When KAgPO4 in Pna21, orthorhombic is calculated with r2SCAN shifted to the HSE06 gap, the refractive index at long wavelengths is 2.29, the electronic permittivity is 5.26, the birefringence at long wavelengths is 1.079, the birefringence at 589 nm is 1.904 and the onset of direct absorption at 1 per μm is 1.76 eV.
We ran r2SCAN+rVV10 shifted to the HSE06 gap on BaInAs in P3m1 and found that its refractive index at long wavelengths is 3.77, its electronic permittivity is 14.2, its refractive index at 589 nm is 3.71, its birefringence at long wavelengths is 0.172, its birefringence at 589 nm is 0.599 and its onset of direct absorption at 1 per μm is 0.93 eV.
When MgHfO3 in R3c, rhombohedral is calculated with r2SCAN shifted to the HSE06 gap, the refractive index at long wavelengths is 1.91, the electronic permittivity is 3.65, the refractive index at 589 nm is 1.94, the birefringence at long wavelengths is 0.037, the birefringence at 589 nm is 0.039 and the Abbe number is 50.
When C8H8BrNO4S in P-1, triclinic is calculated with r2SCAN+rVV10 shifted to the HSE06 gap, the refractive index at long wavelengths is 1.76, the electronic permittivity is 3.09, the refractive index at 589 nm is 1.80, the birefringence at long wavelengths is 0.327, the birefringence at 589 nm is 0.368 and the Abbe number is 28.
We ran r2SCAN shifted to the HSE06 gap on K2LiNbO4 in P21/c, monoclinic and found that its refractive index at long wavelengths is 1.73, its electronic permittivity is 2.98, its refractive index at 589 nm is 1.75, its birefringence at long wavelengths is 0.012, its birefringence at 589 nm is 0.013 and its Abbe number is 41.
We ran r2SCAN shifted to the HSE06 gap on TbHoN2 in R-3m, rhombohedral and found that its refractive index at long wavelengths is 3.11, its electronic permittivity is 9.68, its refractive index at 589 nm is 2.92, its birefringence at long wavelengths is 0.003, its birefringence at 589 nm is 0.005 and its onset of direct absorption at 1 per μm is 1.26 eV.
We ran r2SCAN+rVV10 shifted to the HSE06 gap on Cs2TeBr2F4 in I4/mmm, tetragonal and found that its refractive index at long wavelengths is 1.78, its electronic permittivity is 3.17, its refractive index at 589 nm is 1.90, its birefringence at long wavelengths is 0.467, its birefringence at 589 nm is 0.698 and its onset of direct absorption at 1 per μm is 3.23 eV.
When C9H4FeN2O4 in P21/c is calculated with r2SCAN+rVV10 shifted to the HSE06 gap, the refractive index at long wavelengths is 1.83, the electronic permittivity is 3.34, the refractive index at 589 nm is 1.87, the birefringence at long wavelengths is 0.315, the birefringence at 589 nm is 0.349 and the Abbe number is 25.
When RbCeSn2Cl8 in C2/m, monoclinic is calculated with r2SCAN+U shifted to the HSE06 gap, the refractive index at long wavelengths is 1.70, the electronic permittivity is 2.88, the refractive index at 589 nm is 1.72, the birefringence at long wavelengths is 0.048, the birefringence at 589 nm is 0.054 and the Abbe number is 37.
When C6H6Br2Cl2CuN4 in C2/c, monoclinic is calculated with r2SCAN+rVV10 shifted to the HSE06 gap, the refractive index at long wavelengths is 1.79, the electronic permittivity is 3.22, the refractive index at 589 nm is 1.87, the birefringence at long wavelengths is 0.094, the birefringence at 589 nm is 0.181 and the onset of direct absorption at 1 per μm is 2.71 eV.
When Gd3ScO6 in Cmc21 is calculated with r2SCAN shifted to the HSE06 gap, the refractive index at long wavelengths is 2.01, the electronic permittivity is 4.03, the refractive index at 589 nm is 2.04, the birefringence at long wavelengths is 0.039, the birefringence at 589 nm is 0.042 and the Abbe number is 40.
We ran r2SCAN shifted to the HSE06 gap on K3MnRh3S8 in R-3m, rhombohedral and found that its refractive index at long wavelengths is 2.95, its electronic permittivity is 8.71, its refractive index at 589 nm is 3.38, its birefringence at long wavelengths is 0.677, its birefringence at 589 nm is 1.325 and its onset of direct absorption at 1 per μm is 1.45 eV.
We ran r2SCAN shifted to the HSE06 gap on ordered Na0.5Li0.5CuO2 in Cm, monoclinic and found that its refractive index at long wavelengths is 2.13, its electronic permittivity is 4.54, its refractive index at 589 nm is 2.28, its birefringence at long wavelengths is 0.840, its birefringence at 589 nm is 1.005 and its onset of direct absorption at 1 per μm is 2.40 eV.
When Rb8As2Se in Immm, orthorhombic is calculated with r2SCAN+rVV10 shifted to the HSE06 gap, the refractive index at long wavelengths is 2.36, the electronic permittivity is 5.58, the refractive index at 589 nm is 2.68, the birefringence at long wavelengths is 0.080, the birefringence at 589 nm is 0.281 and the onset of direct absorption at 1 per μm is 1.14 eV.
We ran r2SCAN+rVV10 shifted to the HSE06 gap on PtSnSe4 in P2/m, monoclinic and found that its refractive index at long wavelengths is 3.67, its electronic permittivity is 13.5, its refractive index at 589 nm is 4.40, its birefringence at long wavelengths is 0.210, its birefringence at 589 nm is 0.662 and its onset of direct absorption at 1 per μm is 1.29 eV.
We ran r2SCAN shifted to the HSE06 gap on K2GeSi6O15 in Cc and found that its refractive index at long wavelengths is 1.55, its electronic permittivity is 2.41, its refractive index at 589 nm is 1.56, its birefringence at long wavelengths is 0.007, its birefringence at 589 nm is 0.007 and its Abbe number is 81.
When BiSc(PO4)2 in P-3m1, trigonal is calculated with r2SCAN shifted to the HSE06 gap, the refractive index at long wavelengths is 1.86, the electronic permittivity is 3.48, the refractive index at 589 nm is 1.90, the birefringence at long wavelengths is 0.044, the birefringence at 589 nm is 0.041 and the Abbe number is 35.
We ran r2SCAN shifted to the HSE06 gap + SOC on La2Bi4O9 in P-3c1 and found that its refractive index at long wavelengths is 2.37, its electronic permittivity is 5.62, its refractive index at 589 nm is 2.50, its birefringence at long wavelengths is 0.063, its birefringence at 589 nm is 0.084 and its Abbe number is 14.
When Mg7SiN6 in Ibam, orthorhombic is calculated with r2SCAN shifted to the HSE06 gap, the refractive index at long wavelengths is 2.13, the electronic permittivity is 4.54, the refractive index at 589 nm is 2.21, the birefringence at long wavelengths is 0.028, the birefringence at 589 nm is 0.040 and the Abbe number is 17.
We ran r2SCAN+rVV10 shifted to the HSE06 gap on Cd3BeTe4 in I-42m, tetragonal and found that its refractive index at long wavelengths is 2.68, its electronic permittivity is 7.21, its refractive index at 589 nm is 3.05, its birefringence at long wavelengths is 0.024, its birefringence at 589 nm is 0.070 and its onset of direct absorption at 1 per μm is 2.12 eV.
We ran r2SCAN+U shifted to the HSE06 gap on MgV3O6 in P1, triclinic and found that its refractive index at long wavelengths is 2.43, its electronic permittivity is 5.91, its refractive index at 589 nm is 2.95, its birefringence at long wavelengths is 0.543, its birefringence at 589 nm is 1.000 and its onset of direct absorption at 1 per μm is 1.96 eV.
We ran r2SCAN+rVV10 shifted to the HSE06 gap on K3InPa2Te6 in C2/m, monoclinic and found that its refractive index at long wavelengths is 2.72, its electronic permittivity is 7.40, its refractive index at 589 nm is 2.86, its birefringence at long wavelengths is 0.521, its birefringence at 589 nm is 0.471 and its onset of direct absorption at 1 per μm is 1.19 eV.
We ran r2SCAN shifted to the HSE06 gap on Ba4TiSn3Si12O36 in P312, trigonal and found that its refractive index at long wavelengths is 1.65, its electronic permittivity is 2.72, its refractive index at 589 nm is 1.67, its birefringence at long wavelengths is 0.009, its birefringence at 589 nm is 0.008 and its Abbe number is 58.
We ran r2SCAN+U shifted to the HSE06 gap on Sr2FeSbO6 in I4/m, tetragonal and found that its refractive index at long wavelengths is 2.02, its electronic permittivity is 4.08, its refractive index at 589 nm is 2.08, its birefringence at long wavelengths is 0.019, its birefringence at 589 nm is 0.022 and its Abbe number is 22.
When K3LiPu2Se6 in C2/m is calculated with r2SCAN+rVV10 shifted to the HSE06 gap, the refractive index at long wavelengths is 2.61, the electronic permittivity is 6.79, the refractive index at 589 nm is 2.91, the birefringence at long wavelengths is 0.591, the birefringence at 589 nm is 0.828 and the onset of direct absorption at 1 per μm is 1.44 eV.
We ran r2SCAN+rVV10 shifted to the HSE06 gap on In3SiF7 in Cm, monoclinic and found that its refractive index at long wavelengths is 1.98, its electronic permittivity is 3.93, its refractive index at 589 nm is 2.12, its birefringence at long wavelengths is 0.128, its birefringence at 589 nm is 0.191 and its Abbe number is 8.4.
We ran r2SCAN+rVV10 shifted to the HSE06 gap on Cs2Li2CeS4 in C2/m, monoclinic and found that its refractive index at long wavelengths is 2.16, its electronic permittivity is 4.67, its refractive index at 589 nm is 2.33, its birefringence at long wavelengths is 0.138, its birefringence at 589 nm is 0.219 and its onset of direct absorption at 1 per μm is 2.50 eV.
We ran r2SCAN+U shifted to the HSE06 gap on ilmenite CoMnO3 and found that its refractive index at long wavelengths is 2.59, its electronic permittivity is 6.69, its refractive index at 589 nm is 2.91, its birefringence at long wavelengths is 0.095, its birefringence at 589 nm is 0.198 and its onset of direct absorption at 1 per μm is 2.35 eV.
We ran r2SCAN+rVV10 shifted to the HSE06 gap on C12H12N4O7 in P21, monoclinic and found that its refractive index at long wavelengths is 1.84, its electronic permittivity is 3.39, its refractive index at 589 nm is 1.95, its birefringence at long wavelengths is 0.307, its birefringence at 589 nm is 0.390 and its Abbe number is 7.4.
We ran r2SCAN shifted to the HSE06 gap on Rb2NpF8 in I4/mmm and found that its refractive index at long wavelengths is 1.49, its electronic permittivity is 2.22, its refractive index at 589 nm is 1.51, its birefringence at long wavelengths is 0.018, its birefringence at 589 nm is 0.022 and its Abbe number is 31.
When MnIn2Cl4 in Pbam, orthorhombic is calculated with r2SCAN+U+rVV10 shifted to the HSE06 gap, the refractive index at long wavelengths is 2.20, the electronic permittivity is 4.83, the refractive index at 589 nm is 2.40, the birefringence at long wavelengths is 0.078, the birefringence at 589 nm is 0.300 and the onset of direct absorption at 1 per μm is 2.33 eV.
When Li4NiGeO6 in C2, monoclinic is calculated with r2SCAN+U shifted to the HSE06 gap, the refractive index at long wavelengths is 2.20, the electronic permittivity is 4.85, the refractive index at 589 nm is 2.35, the birefringence at long wavelengths is 0.170, the birefringence at 589 nm is 0.218 and the Abbe number is 9.9.